Compound & Symmetry & System & Theory & Remark & Formation energy [eV per atom] & experiment \\
\hline
CuMgPu$_2$O$_8$ & Cmmm & - & r2SCAN+U & - & -2.34 & - \\
Pd$_2$Au$_5$AgHg & P-1 & P-1 site ordering, fraction of unlike pairs = 100% & DFT-r2SCAN & - & -0.08 & - \\
Sr$_2$Zn$_5$Al & Cmcm & - & DFT-r2SCAN & - & -0.21 & - \\
Cs$_3$IBr$_2$ & P-3m1 & - & r2SCAN+rVV10 & - & -1.93 & - \\
LiBiNiF$_6$ & P4$_2$nm & - & r2SCAN+U & - & -2.58 & - \\
Cs$_2$ZnGeSe$_4$ & I-42m & - & HSE06+D3 & - & -0.96 & - \\
Na₂CeAcTe₄ & P2/m, monoclinic & - & r2SCAN+rVV10 & - & -1.61 & - \\
In$_2$Te$_5$ & C2/m & - & DFT (LDA) & doubtful: it includes the strain energy of another functional's geometry & -0.17 & In2Te5 (phase not stated): formation enthalpy = -0.284 eV/atom (298 K) \\
Li$_5$Hg$_4$Pb & P4/mmm & - & DFT-r2SCAN & - & -0.36 & - \\
Hg2Mo3I8 & P-1 & - & r2SCAN+rVV10 & - & -0.37 & - \\
Hf$_3$Ti$_2$Sn & Cmmm & - & DFT-r2SCAN & - & -0.17 & - \\
Cs$_5$CuBi$_2$ & R-3m & - & r2SCAN+rVV10 & - & -0.45 & - \\
BaRhAl$_{11}$ & C2/m & - & DFT-r2SCAN & - & -0.26 & - \\
TiTa$_2$Nb & F-43m & - & DFT-r2SCAN & - & 0.05 & - \\
Ba$_2$Pd & I4$_1$/amd & - & DFT-r2SCAN & - & -0.43 & - \\
In0.5Dy0.5TaO4 & P2/c & random alloy & DFT-r2SCAN & - & -3.09 & - \\
LiB$_{13}$C$_2$ & Imma & - & DFT-r2SCAN & - & -0.20 & - \\
Ta$_5$NbCN$_2$ & P3m1 & - & DFT-HSE06 & doubtful: it includes the strain energy of another functional's geometry & -0.88 & - \\
Sn2GeSi5 & Cmm2 & - & DFT-r2SCAN & - & 0.11 & - \\
TaWMo$_2$As$_4$ & Pmm2 & - & DFT-PBEsol & - & -0.27 & - \\
CaPb$_4$Se$_2$S$_3$ & C2/m & - & DFT-PBEsol & - & -0.86 & - \\
MgAl2GeAs4 & Pmn21 & - & r2SCAN+rVV10 & - & -0.47 & - \\
C$_{10}$H$_6$Cl$_2$AuI$_4$N$_2$ & P-1 & - & DFT-r2SCAN & doubtful: it includes the strain energy of another functional's geometry & 0.00 & - \\
Mo$_2$(BO$_3$)F$_3$ & R32 & - & DFT-r2SCAN & - & -2.35 & - \\
KCuCl$_2$ & R-3m & - & r2SCAN+rVV10 & - & -1.36 & - \\
Mn2FeB2 & P4/mbm & - & DFT-r2SCAN & - & -0.34 & - \\
CdHg$_4$Se$_2$Te$_3$ & C2/m & - & SevenNet-0 (machine-learned potential) & - & -0.12 & - \\
MgSnNi$_2$ & Fm-3m & - & DFT-HSE06 & - & -0.33 & - \\
Mg$_4$IrGa & I4/mcm & - & DFT-r2SCAN & - & -0.28 & - \\
Cs$_3$As & P6$_3$cm & - & BEEF-vdW & - & -0.29 & - \\
NaLaTl$_2$I$_6$ & R3 & - & DFT-PBEsol & - & -1.26 & - \\
Li$_3$PoF & Pm-3m & - & DFT-HSE06 & - & -1.75 & - \\